DFT results

Calculations on electrons in Ag2TeF6 (P4_2/mnm, tetragonal) with r2SCAN + SOC yield a Seebeck coefficient at 900 K (doping 1e+18 per cm³) of -784 μV/K, a Seebeck coefficient at 900 K (doping 1e+19 per cm³) of -585 μV/K, a Seebeck coefficient at 900 K (doping 1e+20 per cm³) of -387 μV/K and a Seebeck coefficient at 900 K (doping 1e+21 per cm³) of -188 μV/K.

Calculations on NaBiCu2F8 (I422, tetragonal) with r2SCAN+U yield a bulk modulus of 69 GPa.

Calculations on Zr2Pt2Ag (P4/mbm, tetragonal) with DFT (r2SCAN) yield an interband ε2 (0.5 eV) of 65, an interband ε2 (0.75 eV) of 47, an interband ε2 (1 eV) of 29, an interband ε2 (1.25 eV) of 23, an interband ε2 (1.5 eV) of 19 and an interband ε2 (2 eV) of 15.

With DFT (PBEsol), we obtain for TiCuGe (P4/nmm, tetragonal) (remark: without LO-TO splitting) a top optical phonon of 290 cm⁻¹.

With r2SCAN+U, we obtain for RbSrVF6 (Imma, orthorhombic) a quadrupole coupling size (Sr) of 56.9 MHz, a highest NQR line (Sr) of 8.94 MHz, a field gradient Vzz (V) of -5.89 ×10²¹ V/m², a field gradient's asymmetry (V) of 0.09, a quadrupole coupling size (V) of 7.40 MHz and a highest NQR line (V) of 1.59 MHz.

Calculations on NiP2 (Pnnm, orthorhombic) with DFT (r2SCAN) yield an elastic constant (C11) of 229 GPa, an elastic constant (C12) of 65.6 GPa, an elastic constant (C13) of 140 GPa, an elastic constant (C22) of 380 GPa, an elastic constant (C23) of 43.7 GPa and an elastic constant (C33) of 272 GPa.

With hybrid DFT (HSE06), we obtain for hydrogen in an interstitial position (H_i) in amorphous Ta28.57O71.43 (remark: this method failed its lab check; a learned potential made the glass; the carrier often lies away from the defect) a standard deviation over sites of the transition level above valence band (+1/0) of 0.20 eV and a standard deviation over sites of the transition level above valence band (0/-1) of 0.58 eV.

Calculations on Ce11Ni4In9 (Cmmm, orthorhombic) with DFT (r2SCAN) yield an energy of formation of -0.51 eV per atom.

With DFT (r2SCAN), we obtain for HfAs8O18 (C2/c, monoclinic) a distance to the next valence band of 0.00 eV.

With DFT (LDA), we obtain for Hf4Au4In3Ga (P-43m, cubic) (remark: doubtful: it includes the strain energy of another functional's geometry) an energy of mixing from HfAuIn and HfAuGa in the F-43m structure of 6.733 meV/atom.

Calculations on YSc7 (Fm-3m, cubic) with DFT (r2SCAN) yield a field gradient Vzz (Y) of 0.20 ×10²¹ V/m² and a field gradient's asymmetry (Y) of 0.00.

With DFT (r2SCAN), we obtain for MgRhP (Pnma, orthorhombic) an absorption of a small sphere in water (400 to 700 nm) of 18 μm²/μm³ and an absorption of a small sphere in water (700 to 1350 nm) of 6.3 μm²/μm³.

With r2SCAN+rVV10, we obtain for Rb3TaTe2S2 (Fmm2, orthorhombic) a computed band gap of 2.06 eV.

Calculations on Ba2CaPaO6 (P2_1/c, monoclinic) with DFT (r2SCAN) yield a nearest neighbours (Pa–O) of 2.14 Å, a nearest neighbours (Ca–O) of 2.31 Å and a nearest neighbours (Ba–O) of 2.69 Å.

Calculations on BaMg5Cd2 (Immm, orthorhombic) with MACE-MPA-0 (machine-learned potential) yield a bulk modulus of 29 GPa.

Calculations on holes in dolomite-type BaTi(BO3)2 (R-3) with r2SCAN + SOC yield a Seebeck coefficient at 600 K (doping 1e+18 per cm³) of 725 μV/K, a Seebeck coefficient at 600 K (doping 1e+19 per cm³) of 527 μV/K, a Seebeck coefficient at 600 K (doping 1e+20 per cm³) of 330 μV/K and a Seebeck coefficient at 600 K (doping 1e+21 per cm³) of 143 μV/K.